First-principles data

Crystal	Space group	Theory	Result
VMnSi4	C2/m	r2SCAN	interband imaginary permittivity ε″ at 3 eV 17; interband imaginary permittivity ε″ at 5 eV 27
Ru3Sn7	Im-3m	r2SCAN	interband imaginary permittivity ε″ at 3 eV 20; interband imaginary permittivity ε″ at 5 eV 17
Zr2Pd3In	P-3m1	r2SCAN	interband imaginary permittivity ε″ at 0.5 eV 96; interband imaginary permittivity ε″ at 0.75 eV 61; interband imaginary permittivity ε″ at 1 eV 34; interband imaginary permittivity ε″ at 1.25 eV 20; interband imaginary permittivity ε″ at 1.5 eV 17; interband imaginary permittivity ε″ at 2 eV 12
hafnium monophosphide (HfP)	R3m	r2SCAN	interband imaginary permittivity ε″ at 0.5 eV 19; interband imaginary permittivity ε″ at 0.75 eV 42; interband imaginary permittivity ε″ at 1 eV 45; interband imaginary permittivity ε″ at 1.25 eV 32; interband imaginary permittivity ε″ at 1.5 eV 24; interband imaginary permittivity ε″ at 2 eV 21
TbAg2Si2	I4/mmm	r2SCAN	interband imaginary permittivity ε″ at 3 eV 14; interband imaginary permittivity ε″ at 5 eV 9.1
CaZrIr4	F-43m	r2SCAN	interband imaginary permittivity ε″ at 3 eV 14; interband imaginary permittivity ε″ at 5 eV 7.3
BaNi3As2	C2/m	r2SCAN	interband imaginary permittivity ε″ at 3 eV 7.1; interband imaginary permittivity ε″ at 5 eV 6.2
Nb3W2Mo	Imma	r2SCAN	interband imaginary permittivity ε″ at 0.5 eV 51; interband imaginary permittivity ε″ at 0.75 eV 31; interband imaginary permittivity ε″ at 1 eV 26; interband imaginary permittivity ε″ at 1.25 eV 25; interband imaginary permittivity ε″ at 1.5 eV 27; interband imaginary permittivity ε″ at 2 eV 18
LaYMo2Si2C	Cm	r2SCAN	interband imaginary permittivity ε″ at 0.5 eV 42; interband imaginary permittivity ε″ at 0.75 eV 33; interband imaginary permittivity ε″ at 1 eV 30; interband imaginary permittivity ε″ at 1.25 eV 25; interband imaginary permittivity ε″ at 1.5 eV 23; interband imaginary permittivity ε″ at 2 eV 20
Rh5Zn2SiB2	P4/mbm	r2SCAN	interband imaginary permittivity ε″ at 3 eV 12; interband imaginary permittivity ε″ at 5 eV 8.6
BaLaN4	C2	r2SCAN	interband imaginary permittivity ε″ at 0.5 eV 30; interband imaginary permittivity ε″ at 0.75 eV 16; interband imaginary permittivity ε″ at 1 eV 5.6; interband imaginary permittivity ε″ at 1.25 eV 2.9; interband imaginary permittivity ε″ at 1.5 eV 1.4; interband imaginary permittivity ε″ at 2 eV 0.77
TmRu2Si2	I4/mmm	r2SCAN	interband imaginary permittivity ε″ at 0.5 eV 36; interband imaginary permittivity ε″ at 0.75 eV 31; interband imaginary permittivity ε″ at 1 eV 23; interband imaginary permittivity ε″ at 1.25 eV 16; interband imaginary permittivity ε″ at 1.5 eV 9.8; interband imaginary permittivity ε″ at 2 eV 15
Tm5In3	P6_3/mcm	r2SCAN	interband imaginary permittivity ε″ at 3 eV 7.1; interband imaginary permittivity ε″ at 5 eV 9.5
Zr5Ga2Se2	Cmce	r2SCAN	interband imaginary permittivity ε″ at 3 eV 12; interband imaginary permittivity ε″ at 5 eV 9.3
Ti2ZnN	Cmcm	r2SCAN	interband imaginary permittivity ε″ at 0.5 eV 49; interband imaginary permittivity ε″ at 0.75 eV 41; interband imaginary permittivity ε″ at 1 eV 32; interband imaginary permittivity ε″ at 1.25 eV 27; interband imaginary permittivity ε″ at 1.5 eV 26; interband imaginary permittivity ε″ at 2 eV 20
Nb2RhSe6	C2/m	r2SCAN+rVV10	interband imaginary permittivity ε″ at 3 eV 10; interband imaginary permittivity ε″ at 5 eV 11
Ca2Pt4SnSi3	P-4m2	r2SCAN	interband imaginary permittivity ε″ at 0.5 eV 62; interband imaginary permittivity ε″ at 0.75 eV 47; interband imaginary permittivity ε″ at 1 eV 42; interband imaginary permittivity ε″ at 1.25 eV 30; interband imaginary permittivity ε″ at 1.5 eV 21; interband imaginary permittivity ε″ at 2 eV 15
Sc6PdTe2	P-62m	r2SCAN	interband imaginary permittivity ε″ at 0.5 eV 55; interband imaginary permittivity ε″ at 0.75 eV 31; interband imaginary permittivity ε″ at 1 eV 28; interband imaginary permittivity ε″ at 1.25 eV 33; interband imaginary permittivity ε″ at 1.5 eV 21; interband imaginary permittivity ε″ at 2 eV 14
YSc6Te8	Fm-3m	r2SCAN+rVV10	interband imaginary permittivity ε″ at 3 eV 5.4; interband imaginary permittivity ε″ at 5 eV 7.1
Sr7Ge3N2	Cmmm	r2SCAN	interband imaginary permittivity ε″ at 3 eV 11; interband imaginary permittivity ε″ at 5 eV 5.3
Y3Rh4P4	Immm	r2SCAN	interband imaginary permittivity ε″ at 0.5 eV 33; interband imaginary permittivity ε″ at 0.75 eV 27; interband imaginary permittivity ε″ at 1 eV 26; interband imaginary permittivity ε″ at 1.25 eV 22; interband imaginary permittivity ε″ at 1.5 eV 15; interband imaginary permittivity ε″ at 2 eV 17
MnGa2Al6	P-62m	r2SCAN	interband imaginary permittivity ε″ at 0.5 eV 137; interband imaginary permittivity ε″ at 0.75 eV 72; interband imaginary permittivity ε″ at 1 eV 50; interband imaginary permittivity ε″ at 1.25 eV 65; interband imaginary permittivity ε″ at 1.5 eV 62; interband imaginary permittivity ε″ at 2 eV 52
BaIn6Sn2	P4/mmm	r2SCAN	interband imaginary permittivity ε″ at 3 eV 11; interband imaginary permittivity ε″ at 5 eV 2.2
Mg2Rh5BeB2	P4/mbm	r2SCAN	interband imaginary permittivity ε″ at 3 eV 10; interband imaginary permittivity ε″ at 5 eV 8.0
BaSr2In	Immm	r2SCAN	interband imaginary permittivity ε″ at 3 eV 5.4; interband imaginary permittivity ε″ at 5 eV 2.6
Nb6Mo5Zn	Immm	r2SCAN	interband imaginary permittivity ε″ at 3 eV 21; interband imaginary permittivity ε″ at 5 eV 16
Y2Ir3PdSi4	P-4m2	r2SCAN	interband imaginary permittivity ε″ at 3 eV 8.0; interband imaginary permittivity ε″ at 5 eV 8.2
TbPt2In	P6_3/mmc	r2SCAN	interband imaginary permittivity ε″ at 0.5 eV 91; interband imaginary permittivity ε″ at 0.75 eV 50; interband imaginary permittivity ε″ at 1 eV 28; interband imaginary permittivity ε″ at 1.25 eV 23; interband imaginary permittivity ε″ at 1.5 eV 17; interband imaginary permittivity ε″ at 2 eV 13
La2Pt3InAl4	P-4m2	r2SCAN	interband imaginary permittivity ε″ at 0.5 eV 69; interband imaginary permittivity ε″ at 0.75 eV 41; interband imaginary permittivity ε″ at 1 eV 27; interband imaginary permittivity ε″ at 1.25 eV 22; interband imaginary permittivity ε″ at 1.5 eV 24; interband imaginary permittivity ε″ at 2 eV 14
Zr5NiAs3	P6_3/mcm	r2SCAN	interband imaginary permittivity ε″ at 3 eV 13; interband imaginary permittivity ε″ at 5 eV 14
TiRhIrIn	I-4m2	r2SCAN	interband imaginary permittivity ε″ at 0.5 eV 5.3; interband imaginary permittivity ε″ at 0.75 eV 12; interband imaginary permittivity ε″ at 1 eV 16; interband imaginary permittivity ε″ at 1.25 eV 15; interband imaginary permittivity ε″ at 1.5 eV 18; interband imaginary permittivity ε″ at 2 eV 28
Nb2SiTe4	P2/m	r2SCAN+rVV10	interband imaginary permittivity ε″ at 3 eV 12; interband imaginary permittivity ε″ at 5 eV 14